Computed values

NiP3O9 (space group P-1)
functional: r²SCAN+U
energy above the convex hull: 90 meV/atom
mass per unit volume: 3.08 g/cm³

Cs3OAt (space group P6_3/mmc)
functional: r²SCAN+rVV10
energy above the convex hull: 0.0 meV/atom
mass per unit volume: 5.15 g/cm³
ΔH_f (incl. SOC): -1.393 eV atom⁻¹

BiVO4 (space group I4_1/amd), lattice parameters set to YVO4 values
functional: PBEsol
theoretical smallest direct gap: 2.122 eV

Cu2Si (space group C2/c)
functional: r²SCAN
elastic modulus c11: 293 GPa
elastic modulus c12: 114 GPa
elastic modulus c13: 109 GPa
elastic modulus c22: 271 GPa
elastic modulus c23: 111 GPa
elastic modulus c33: 137 GPa

HfCu9In2 (space group R-3m)
functional: r²SCAN
maximum ρλ over the transport axes: 13.3 ×10⁻¹⁶ Ω m²

bilayer with PtSeS on top of WSeS
functional: HSE06 with r²SCAN's spin-orbit shift
theoretical band gap E_g of WSeS: 1.90 eV
theoretical band gap E_g of PtSeS: 2.11 eV

Cs2Np2SeS3 (space group P3m1)
functional: r²SCAN+rVV10
net magnetic moment μ: 1.00 μB per atom

TiAg5 (space group P4/mmm)
functional: PBEsol
bulk elastic modulus: 121 GPa

ordered Hf0.5Ti0.5Se2 (space group P2/m), (100)-plane biaxial strain: +2%
functional: r²SCAN+D3(BJ)
unit-cell parameter a: 6.049 Å
b: 3.726 Å
c-axis lattice parameter: 6.453 Å
mass per unit volume: 6.190 g/cm³
mean NN distance: 2.601 Å
shortest Ti nearest-neighbour distance: 2.588 Å

Sr2OTe (space group P4/nmm)
functional: revPBE0
theoretical smallest direct gap: 3.581 eV

IrPd3Ga4 (space group R3)
functional: r²SCAN
bulk elastic modulus: 167 GPa

CdI2-type SiS2
functional: r²SCAN+rVV10
isochoric specific heat capacity (298 K): 0.671 J/g·K

KInP2S7 (space group C2), holes
functional: HSE06 with spin–orbit coupling
thermopower at 300 K for a doping level of 1e+18 cm⁻³: 640 μV K⁻¹
thermopower at 300 K for a doping level of 1e+19 cm⁻³: 441 μV K⁻¹
thermopower at 300 K for a doping level of 1e+20 cm⁻³: 245 μV K⁻¹
thermopower at 300 K for a doping level of 1e+21 cm⁻³: 67 μV K⁻¹

orthorhombic SrZrO3(010)/RuAl(100) interface
functional: r²SCAN+rVV10
remark: this method missed its lab check
out-of-plane high-frequency dielectric constant of the film: 4.25

Sr2SiSe4 (space group P2_1/m)
functional: r²SCAN+rVV10
B/G: 2.15
longitudinal wave velocity: 3.61 km s⁻¹
transverse speed of sound: 1.93 km s⁻¹
average acoustic velocity: 2.16 km s⁻¹
Debye temperature θ_D: 213 K
κ_L,min: 0.46 W/(m·K)

In2NBi (space group P3m1)
functional: r²SCAN
average volume per atom: 24.1 Å^3/atom